Ca2CN2F2 (space group P-3m1, no. 164), hole-type charge carriers / r2SCAN + spin-orbit coupling (remark: The holes are so heavy that they may hop rather than move in bands, which the calculation assumes) / peak thermoelectric power factor per relaxation time at 300 K 14 ×10¹⁰ W/(m K² s) / peak thermoelectric power factor per relaxation time at 600 K 22 ×10¹⁰ W/(m K² s) / peak thermoelectric power factor per relaxation time at 900 K 24 ×10¹⁰ W/(m K² s)
TlYGeBr6, (11-20) surface slab, ~14 Å thick, indexed on the ordered crystal's axes, outermost Br replaced by I / HISS / CBM depth below vacuum 2.97 eV
SrZnSnP2O8 (space group P-1, no. 2), indium replacing tin, under the most favorable growth conditions for the defect / r2SCAN with HSE06 band edges / formation energy (EF = Eg/2) 0.80 eV
Mo4P3Te2 (space group R-3m, no. 166) / r2SCAN+D4 / average volume per atom 17.9 Å^3/atom
SnMnLi2S4 (space group Pc, no. 7) / r2SCAN and HSE06 (remark: signs depend on the cell's orientation) / piezoelectric stress constant (e11) -0.32 C/m2 / piezoelectric stress constant (e12) 0.17 C/m2 / piezoelectric stress constant (e13) 0.17 C/m2 / piezoelectric stress constant (e15) -0.01 C/m2 / piezoelectric stress constant (e24) 0.01 C/m2 / piezoelectric stress constant (e26) 0.13 C/m2
InCu6O8 (space group Fm-3m, no. 225) / r2SCAN meta-GGA / density 5.42 g cm⁻³ / decomposition energy (negative if stable) 15 meV/atom / crystal binding energy relative to isolated atoms 4.15 eV atom⁻¹ / electronic DOS g(EF) 0.15 per eV per atom
Pb (100) on a Zr3GeO8 (001) substrate / r2SCAN+rVV10 with HSE06 band edges (remark: this method failed a lab check: a barrier's change between two metals on one substrate) / n-SBH 0.84 eV / p-SBH 4.88 eV
Cr5Cu (space group Cmmm) / r2SCAN meta-GGA (remark: without LO-TO splitting) / highest phonon wavenumber at q = 0 (without LO–TO splitting) 351 cm⁻¹